Calculated properties

[r2SCAN+rVV10, for the best-conducting or the mean polarisation] TiTeS in P3m1 (remark: above a zero of ε1 at 0.31 eV that is too damped to count): Epl of the lowest plasmon mode (best-conducting or average polarization) = 5.85 eV
[r2SCAN, for the best-conducting or the mean polarisation] ZnTh6S4 in Cmcm (remark: above a zero of ε1 at 3.42 eV that is too damped to count): Epl of the lowest plasmon mode (best-conducting or average polarization) = 13.62 eV
[r2SCAN, for the best-conducting or the mean polarisation] Ba3Mg2Cd3 in P63/mcm (remark: above a zero of ε1 at 0.61 eV that is too damped to count): Epl of the lowest plasmon mode (best-conducting or average polarization) = 8.13 eV
[r2SCAN, for the best-conducting or the mean polarisation] Nb5Si3 in I4/mcm (remark: above a zero of ε1 at 1.63 eV that is too damped to count): Epl of the lowest plasmon mode (best-conducting or average polarization) = 20.04 eV